compound & space group & case & functional & remark & result \\
\hline
BaMg$_{2}$Si$_{2}$ & I4/mmm, No. 139 & - & r2SCAN meta-GGA & - & phonon free energy F$_{ph}$(50 K) 36 meV per atom; phonon free energy F$_{ph}$(100 K) 33 meV per atom; phonon free energy F$_{ph}$(200 K) 17 meV per atom; phonon free energy F$_{ph}$(298 K) -9 meV per atom; phonon free energy F$_{ph}$(600 K) -131 meV per atom; phonon free energy F$_{ph}$(1000 K) -352 meV per atom \\
CsPrS$_{2}$ & R-3m, No. 166 & vacancy on the S sublattice (V$_\text{S}$) & r²SCAN+rVV10 with HSE06 band edges & further charges may be stable & number of unpaired electrons per defect of charge +2 0.00; number of unpaired electrons per defect of charge +1 1 \\
Nb$_{2}$Co$_{2}$Ga & Immm, No. 71 & - & r2SCAN meta-GGA & - & Ga 4p orbital occupancy per atom 2.5; occupied Ga 4p band center relative to the Fermi level -3.49 eV \\
WCr$_{2}$PtP & P4/mmm, No. 123 & - & HSE03 & - & magnetic moment per atom 0.00 Bohr magnetons per atom \\
ZnAlNOF6 & Ima2 & - & HSE06+D3 & - & formation energy per atom -2.36 eV per atom \\
a-Si$_{40}$N$_{40}$O$_{20}$ & - & Si-on-N antisite defect (Si$_\text{N}$), site average & HSE06 hybrid DFT & this method missed its lab check in oxides; a learned potential made the glass; only 3 of 6 sites gave a value; often inside a band & vertical trap level above the valence band edge for q = +1 → +2 -0.42 eV; vertical trap depth below the conduction band edge for q = +1 → +2 5.22 eV \\
Rb$_{3}$Ba$_{10}$Cu$_{2}$Nb$_{15}$O$_{50}$ & Pm, No. 6 & - & HSE06 hybrid DFT & - & calculated band gap E$_{g}$ 1.50 eV \\
NbCo$_{2}$B$_{4}$ & Immm, No. 71 & - & r2SCAN meta-GGA & - & magnetic moment per atom 0.00 Bohr magnetons per atom \\